Simulation summary

Crystal  Symmetry  System  Functional  Remark  Result
MnO8P2SrZn  P-1  -  r2SCAN+U shifted to the HSE06 gap  -  refractive index at 589 nm (at 15° from b) 1.69; refractive index at 589 nm (at 26° from c) 1.70; refractive index at 589 nm (at 43° from a) 1.72
MoNb2Ti4  P-1  -  DFT (r2SCAN)  -  elastic constant (C11) 211 GPa; elastic constant (C12) 106 GPa; elastic constant (C13) 89.2 GPa; elastic constant (C22) 212 GPa; elastic constant (C23) 117 GPa; elastic constant (C33) 223 GPa
CuFe2InSe4  I-42m  -  DFT (r2SCAN)  -  computed least direct gap 0.45 eV
Nb3Te4(10-10)/ferroelectric orthorhombic ZrO2(100) stack  -  -  r2SCAN+rVV10  -  shortest distance across 2.06 Å; interface dipole -1.03 eV
Al2Ba3SiSn  Imm2  -  DFT (r2SCAN)  -  elastic constant (C44) 20.2 GPa; elastic constant (C55) 14.5 GPa; elastic constant (C66) 31.1 GPa
BeCd2S8Zn5  R3m  -  MACE-MPA-0 (machine-learned potential)  -  lowest optical phonon at the zone centre (negative if imaginary) 25.95 cm⁻¹
Ag2S4SiZn  Pc  -  HISS  -  lowest optical phonon at the zone centre (negative if imaginary) 40.34 cm⁻¹
Ge4Rh6Zr  P-6m2  -  DFT (r2SCAN)  -  resistivity times mean free path along worst axis 24.8 ×10⁻¹⁶ Ω m²
MnTe4Ti  P2/m  -  r2SCAN+rVV10  -  states at Fermi level with spin-orbit coupling 0.39 per eV per atom
Mo2PtS6  C2/m  -  r2SCAN+rVV10  without LO-TO splitting  top optical phonon 447 cm-1
TlAs4O6I  P6/mmm  -  r2SCAN + spin-orbit coupling  -  valence spin splitting 0.00 meV; valence spin splitting coefficient α 0.00 eV Å; conduction spin splitting 0.00 meV; conduction spin splitting coefficient α 0.00 eV Å
Y4Te2SeS4  C2/m  -  r2SCAN+rVV10  -  rms displacement along one axis at 0 K (Y) 0.040 Å; rms displacement along one axis at 0 K (Te) 0.041 Å; rms displacement along one axis at 0 K (Se) 0.052 Å; rms displacement along one axis at 0 K (S) 0.050 Å
ordered Zn0.75Cd0.25AlAsO  P1  -  r2SCAN+rVV10  -  energy of formation -1.14 eV/atom
PbSnSSe  P21/m  neutral Sn vacancy, 32-atom cell, from the pure elements  PET-OMat-S (machine-learned potential)  -  defect formation energy 1.03 eV
Zn2SiTe4  I-42m  -  hybrid DFT (HSE06)  -  computed band gap 2.03 eV
MgNi8Y3  R3m  -  DFT (r2SCAN)  -  permittivity at 633 nm (ε1) -6.6; permittivity at 633 nm (ε2) 20